DFT results

1. NiAl₃Ge₃ (P3̄m1, No. 164): DFT (r2SCAN) cell volume 1070 Å³, number of formula units Z 8
2. Sc₄Zn₃AgSn₄ (Imm2, No. 44): DFT-LDA cell volume (24 atoms) 453.9 Å³, volume per atom 18.91 Å³
3. Co2Cu (I4/mmm): SevenNet-0 (machine-learned potential) (remark: doubtful: it relaxed to a cell whose proportions differ from the given one's by over 8%) volume of the unit cell (Z = 2) 67.07 Å³
4. Bi₂SSeI₂ (Pm, No. 6): HSE06+D3 unit cell volume (6 atoms) 217.1 Å³
5. Li₂Ti₂CoIrGe₂ (P4̄m2, No. 115): DFT (r2SCAN) volume of the unit cell (8 atoms) 103.7 Å³
6. Ti3ZrRu4 (Pmmm): optPBE-vdW unit-cell volume (8 atoms) 123.5 Å³, volume per atom 15.44 Å³
7. Ti₂CoSb (P2₁/m, No. 11): PET-OMat-S (machine-learned potential) cell volume V (Z = 2) 137.2 Å³
8. SrCa₃Hf₄O₁₂ (Pm, No. 6): hybrid DFT (HSE06) volume of the conventional unit cell (20 atoms) 259.4 Å³
9. Fe₆Pd (P3̄m1, No. 164): DFT (r2SCAN) cell volume V (Z = 1) 88.76 Å³, volume per atom 12.68 Å³
10. KTlTe2 (I4/mcm): r2SCAN+rVV10 unit cell volume (Z = 4) 548.6 Å³
11. Si₂CGe (R3m, No. 160): PET-OMAD-S (machine-learned potential) unit cell volume (hexagonal axes) 359.4 Å³, number of atoms in the cell 24
12. WTiMo₂Te₈ (P3m1, No. 156): rev-vdW-DF2 volume of the unit cell 309.0 Å³, number of formula units Z 1
13. WN (tungsten mononitride) (P6₃mc, No. 186): DFT (PBE) unit cell volume 47.39 Å³, number of atoms in the cell 4
14. HfFe₄Ge₆ (I4̄2m, No. 121): PET-OMat-S (machine-learned potential) cell volume 328.9 Å³, number of atoms in the cell 22
15. ordered Zr₀.₅Ti₀.₅S₂ (Imma, No. 74): DFT-LDA unit cell volume 476.0 Å³, number of atoms in the cell 24
16. Ca₂ScNbO₆ (Fm3̄m, No. 225): BEEF-vdW unit cell volume 529.0 Å³, number of formula units Z 4
17. NaGaTe2 (I4/mcm): DFT (r2SCAN) volume of the unit cell (16 atoms) 466.2 Å³
18. La₂Cr₂O₃Te₂ (I4/mmm, No. 139): hybrid DFT (HSE06) (remark: not the ground state) unit cell volume (18 atoms) 358.5 Å³
19. PbCdTe₂ (R3m, No. 160): PET-OMat-S (machine-learned potential) cell volume V (hexagonal axes) 506.1 Å³, number of formula units Z 3
20. La3Nb2N6 (I4/mmm): DFT (r2SCAN) cell volume 334.8 Å³, number of atoms in the cell 22, volume per atom 15.22 Å³
21. YZrNi₄Ga₂ (P6̄m2, No. 187): DFT-LDA volume of the unit cell 116.0 Å³, number of formula units Z 1, volume per atom 14.51 Å³
22. Na₆OPo₂ (P3̄m1, No. 164): DFT (r2SCAN) unit cell volume (Z = 1) 221.8 Å³, volume per atom 24.65 Å³
23. NdRh₂B₂C (I4/mmm, No. 139): DFT (r2SCAN) unit-cell volume (Z = 2) 151.9 Å³, volume per atom 12.66 Å³
24. Ru₂CuAl₃ (P4/mmm, No. 123): hybrid DFT (HSE06) volume of the unit cell 79.28 Å³, number of atoms in the cell 6
25. Tb₂Ni₂In (Cmmm, No. 65): DFT (r2SCAN) volume of the conventional unit cell 203.0 Å³, number of atoms in the cell 10
26. Ni₂AuIn₂ (P3m1, No. 156): DFT (r2SCAN) unit-cell volume (Z = 1) 84.24 Å³
27. NaTl₃Br₄ (Cmmm, No. 65): MACE-MPA-0 (machine-learned potential) cell volume 580.3 Å³, number of formula units Z 2
28. SiO₂ (silica) (C2/m, No. 12): DFT (r2SCAN) unit-cell volume (Z = 24) 1359 Å³
29. PbBeS₂ (R3m, No. 160): DFT-LDA unit-cell volume (hexagonal axes, Z = 3) 256.2 Å³
30. Pt₃Al₇ (Im3̄m, No. 229): DFT-LDA volume of the conventional unit cell 654.5 Å³, number of atoms in the cell 40, volume per atom 16.36 Å³
31. MgSnSb₂ (I4̄2d, No. 122): DFT (PBEsol) unit cell volume 550.7 Å³, number of formula units Z 4
32. Ti2CO2 (I-4m2): PBE+D3(BJ) unit cell volume (Z = 2) 125.5 Å³